{"compound": "Ag7Ga intermetallic", "space_group": "Fmmm", "method": "HSE06", "cell volume (32 atoms) [Å³]": 559.0, "volume per atom [Å³]": 17.47}
{"compound": "Cs2Pb2Cl3Br3", "space_group": "Amm2", "method": "PBE", "cell volume [Å³]": 781.1, "number of formula units Z": 2}
{"compound": "KAu2SbS4", "space_group": "I222", "method": "r2SCAN+rVV10", "cell volume [Å³]": 426.6, "number of atoms in the cell": 16}
{"compound": "B1 silver(I) chloride", "method": "MACE-MPA-0 (machine-learned potential)", "cell volume [Å³]": 178.1, "number of formula units Z": 4}